Simulation summary

r2SCAN meta-GGA gives VSb4 (C2/c) (remark: doubtful: it relaxed to a cell whose proportions differ from the given one's by over 8%) a conventional cell volume (20 atoms) of 577.8 Å³. r2SCAN+rVV10 predicts that LiMg₃InO₅ (Cmcm, #63) has a conventional cell volume (40 atoms) of 390.4 Å³ and a volume per atom of 9.760 Å³. r2SCAN meta-GGA predicts that cubic NbN has a conventional cell volume (8 atoms) of 85.84 Å³. r2SCAN+rVV10 predicts that Tl₃VO₄ (I4̄3m, #217) has a conventional cell volume (16 atoms) of 296.6 Å³ and a volume per atom of 18.54 Å³.